First-principles data

Task: estimate the r²SCAN result for a neutral sulfur vacancy in Cs$_{2}$MoS$_{4}$ in Pnma (S-rich).
Answer: E$_{form}$ 2.76 eV

Task: estimate the r²SCAN result for a neutral nitrogen vacancy in Y$_{5}$TiN$_{6}$ in C2/m (site 8j at 0.24 0.34 0.74, N-rich).
Answer: E$_{form}$ 3.82 eV

Task: estimate the r²SCAN+U result for a neutral vanadium vacancy in alpha-VO(TeO$_{3}$) (V-rich).
Answer: E$_{form}$ 7.29 eV

Task: estimate the r²SCAN result for a neutral zinc vacancy (6-fold site) in La$_{3}$Ag$_{5}$Zn$_{6}$ in C2/m (28-atom cell, from the pure elements).
Answer: E$_{form}$ 0.80 eV

Q: What does r²SCAN give for a neutral palladium vacancy in LaPdAl$_{3}$ in I4mm (Pd-rich)?
A: The E$_{form}$ is 2.77 eV.

Task: estimate the r²SCAN result for a neutral oxygen vacancy in t-LaVO$_{4}$ (O-rich).
Answer: E$_{form}$ 5.67 eV

Task: estimate the PBEsol result for a neutral nitrogen vacancy (site 3 of 7) in Sc$_{4}$Al$_{3}$N$_{7}$ in Cm (42-atom cell, from the pure elements).
Answer: E$_{form}$ 3.47 eV

Q: What does r²SCAN+SOC give for a neutral Sc vacancy in Sc2HfGa5 in I4mm (64-atom cell, from the pure elements) (remark: doubtful: it includes the strain energy of another functional's geometry)?
A: The E$_{form}$ is 2.38 eV.

Task: estimate the r²SCAN+D3(BJ) result for a neutral tellurium vacancy in TeAsI in P2$_{1}$/m (24-atom cell, from the pure elements).
Answer: E$_{form}$ 1.36 eV

Q: What does r²SCAN give for a neutral molybdenum vacancy in MoCuAl$_{4}$ in I4/mmm (24-atom cell, from the pure elements)?
A: The E$_{form}$ is 3.89 eV.

Q: What does r²SCAN+SOC give for neutral krypton at an interstitial site in Ba$_{2}$Au$_{5}$As$_{3}$ in P$\bar{4}$m2 (30-atom cell, from the pure elements) (remark: doubtful: it includes the strain energy of another functional's geometry)?
A: The E$_{form}$ is 3.00 eV.

Q: What does r²SCAN give for a neutral magnesium vacancy in chalcopyrite MgGeP$_{2}$ (Mg-rich)?
A: The E$_{form}$ is 4.26 eV.

Q: What does PET-OMat-S (machine-learned potential) give for a neutral N interstitial in ScZr2Al in P4/mmm (32-atom cell, from the pure elements)?
A: The E$_{form}$ is -3.38 eV.

Q: What does optB86b-vdW give for a neutral lead vacancy (next to 7 F) in Pb$_{7}$F$_{12}$Cl$_{2}$ in P$\bar{6}$ (42-atom cell, from the pure elements) (remark: doubtful: it includes the strain energy of another functional's geometry)?
A: The E$_{form}$ is 6.17 eV.

Task: estimate the r²SCAN result for a neutral gallium-on-aluminum antisite defect (site 1 of 3) in GaAl$_{5}$ in P$\bar{3}$m1 (24-atom cell, Ga-rich).
Answer: E$_{form}$ 0.26 eV

Q: What does r²SCAN give for a neutral zirconium vacancy in wurtsalt ZnZrN$_{2}$ (Zr-rich)?
A: The E$_{form}$ is 10.03 eV.

Q: What does r²SCAN give for a neutral zinc vacancy in Sr$_{4}$PdZn$_{3}$ in Pmm2 (Zn-rich)?
A: The E$_{form}$ is 0.69 eV.

Q: What does r²SCAN+SOC give for a neutral tantalum vacancy in Hf$_{2}$Ta$_{2}$C$_{3}$N in Pmmm (32-atom cell, from the pure elements) (remark: doubtful: it includes the strain energy of another functional's geometry)?
A: The E$_{form}$ is 3.74 eV.

Q: What does r²SCAN+D3(BJ) give for a neutral tin vacancy in AuCu$_{4}$Sn in F$\bar{4}$3m (24-atom cell, from the pure elements) (remark: doubtful)?
A: The E$_{form}$ is 1.45 eV.

Q: What does r²SCAN+D3(BJ)-ATM give for a neutral strontium vacancy (3-fold site) in Sr$_{5}$Pd$_{2}$Sn in Fmmm (32-atom cell, from the pure elements)?
A: The E$_{form}$ is 1.53 eV.

Q: What does MS1 give for a neutral tellurium vacancy (next to 1 In) in BiInTe$_{3}$ in P$\bar{1}$ (30-atom cell, from the pure elements) (remark: doubtful: it includes the strain energy of another functional's geometry)?
A: The E$_{form}$ is 0.52 eV.

Q: What does PET-MAD-S 1.6+D3(BJ) (machine-learned potential) give for a neutral Mo vacancy (next to 6 Te) in WMo3S4Se2Te2 in P3m1 (36-atom cell, from the pure elements)?
A: The E$_{form}$ is 2.30 eV.

Task: estimate the r²SCAN+D3(BJ)-ATM+SOC result for a neutral Hf vacancy (site 3 of 3) in Hf3ZrSb2As2 in P3m1 (32-atom cell, from the pure elements) (remark: doubtful: it includes the strain energy of another functional's geometry).
Answer: E$_{form}$ 2.29 eV

Task: estimate the r²SCAN result for neutral oxygen at an interstitial site in NiAg$_{8}$ in I4/mmm (27-atom cell, from the pure elements).
Answer: E$_{form}$ -0.37 eV